We ran optB88-vdW on Zr3S4Se2 (P-3m1) and found that its unit cell volume is 214.6 Å³, its number of atoms in the cell is 9 and its volume per atom is 23.85 Å³.
When orthorhombic SrMn<sub>2</sub>CrF<sub>8</sub> (Cmmm) is calculated with r2SCAN+U, the volume of the conventional unit cell (Z = 2) is 352.6 Å³ and the volume per atom is 14.69 Å³.